DFT results

We ran r²SCAN+rVV10 on C12H10N4 (P21/c) and found that its unit cell volume (52 atoms) is 498.7 Å³.
When HgSbTeF7 (No. 2) is calculated with r²SCAN+rVV10, the unit cell volume is 336.8 Å³ and the number of formula units Z is 2.
When Ti7Ni (No. 139) is calculated with DFT-PBEsol, the unit cell volume (16 atoms) is 247.8 Å³ and the volume per atom is 15.48 Å³.
We ran DFT-PBEsol on ordered Cd0.125Hg0.625Zn0.25S0.5Se0.5 (No. 38) and found that its volume of the conventional unit cell is 811.3 Å³ and its number of atoms in the cell is 32.
We ran DFT (r2SCAN) on calcite-type magnesium carbonate and found that its unit cell volume (hexagonal axes, 30 atoms) is 278.3 Å³ and its volume per atom is 9.277 Å³.
When CaPd2SiP (I4mm) is calculated with PET-OMat-S (machine-learned potential), the unit cell volume (Z = 2) is 172.9 Å³.
We ran DFT (r2SCAN) on SrTa2Nb2O6 (No. 123) and found that its cell volume V (Z = 1) is 139.8 Å³.
When Zn3In2Te6 (No. 146) is calculated with HSE06+D3, the cell volume (hexagonal axes) is 1000 Å³ and the number of atoms in the cell is 33.
We ran hybrid DFT (HSE06) on TiNb3W3Al (R3) and found that its cell volume V (hexagonal axes) is 395.6 Å³ and its number of atoms in the cell is 24.
When CrMnSi2 (No. 4) is calculated with SevenNet-l3i5 (machine-learned potential), the unit cell volume (8 atoms) is 94.17 Å³.
When SrZnSe2 (No. 122) is calculated with r²SCAN+rVV10, the volume of the conventional unit cell is 415.0 Å³ and the number of atoms in the cell is 16.
We ran r²SCAN+U on NiSc3O6 (R-3) and found that its cell volume (hexagonal axes) is 673.8 Å³ and its number of formula units Z is 6.
We ran r²SCAN+rVV10 on Ge3S2Se2Te2 (No. 156) and found that its volume of the conventional unit cell (Z = 1) is 209.2 Å³.
We ran MACE-MPA-0 (machine-learned potential) on 6H-silicon carbide and found that its unit-cell volume (Z = 6) is 126.8 Å³ and its volume per atom is 10.57 Å³.
We ran DFT (r2SCAN) on BaAgSF (P4/nmm) and found that its unit cell volume is 168.8 Å³, its number of formula units Z is 2 and its volume per atom is 21.10 Å³.
When LuTi2Si (Cmcm) is calculated with DFT (r2SCAN), the conventional cell volume is 302.4 Å³ and the number of formula units Z is 4.
When tetragonal zirconium dioxide is calculated with PET-MAD-S 1.6 (machine-learned potential), the volume of the conventional unit cell (Z = 2) is 67.85 Å³.
We ran r²SCAN+rVV10 on Tl2BrCl (No. 11) and found that its unit-cell volume is 260.3 Å³ and its number of formula units Z is 2.
When Pb2RuTaO6 (No. 123) is calculated with SevenNet-0 (machine-learned potential), the conventional cell volume is 133.5 Å³, the number of formula units Z is 1 and the volume per atom is 13.35 Å³.
We ran PET-OMAD-S (machine-learned potential) on Ba2SnS3 (No. 15) and found that its conventional cell volume is 711.9 Å³ and its number of formula units Z is 4.
We ran r²SCAN+rVV10 on NiZrGeAs (No. 129) and found that its volume of the unit cell (Z = 2) is 127.5 Å³.
When GeSi5C6 (No. 25) is calculated with GFN1-xTB (tight binding), the cell volume is 137.1 Å³ and the number of formula units Z is 1.
When TaCu2Al (No. 225) is calculated with PET-OMat-S (machine-learned potential), the volume of the unit cell is 226.8 Å³, the number of formula units Z is 4 and the volume per atom is 14.18 Å³.
We ran DFT (LDA) on chalcopyrite copper indium diselenide (No. 122) and found that its unit cell volume is 372.8 Å³ and its number of atoms in the cell is 16.